Calculated properties

With r2SCAN, we obtain for RuNb₄ (C2/m, #12) a vF (rms) of 5.63 10⁵ m/s, an unscreened plasma frequency along a of 6.03 eV, a plasma energy along the b direction of 5.33 eV and a c-axis plasma frequency of 6.29 eV.
Calculations on Nb₂ZrC₃ (Immm, #71) with r2SCAN yield a vF (rms) of 7.47 10⁵ m/s, an unscreened plasma frequency along a of 6.23 eV, a plasma energy along the b direction of 6.51 eV and a c-axis plasma frequency of 5.53 eV.
With r2SCAN, we obtain for Sc₂Ge₃ (Immm, #71) a vF (rms) of 5.44 10⁵ m/s, an unscreened plasma frequency along a of 3.79 eV, a plasma energy along the b direction of 5.77 eV and a c-axis plasma frequency of 3.11 eV.
With r2SCAN, we obtain for AlZr₂N MAX phase a vF (rms) of 5.33 10⁵ m/s, an unscreened plasma frequency along a of 4.27 eV, a plasma energy along the b direction of 4.27 eV and a c-axis plasma frequency of 3.77 eV.
Calculations on Au₄Sb₃ (R3̄m, #166) with r2SCAN yield a vF (rms) of 11.12 10⁵ m/s, an unscreened plasma frequency along a of 8.33 eV, a plasma energy along the b direction of 8.33 eV and a c-axis plasma frequency of 7.43 eV.
Calculations on Cu₃SeS₂ (I4̄m2, #119) with r2SCAN yield a vF (rms) of 4.83 10⁵ m/s, an unscreened plasma frequency along a of 5.42 eV, a plasma energy along the b direction of 5.42 eV and a c-axis plasma frequency of 4.97 eV.
Calculations on Sc₃SeS₃ (I4₁32, #214) with r2SCAN yield a vF (rms) of 3.70 10⁵ m/s, an unscreened plasma frequency along a of 2.53 eV, a plasma energy along the b direction of 2.53 eV and a c-axis plasma frequency of 2.53 eV.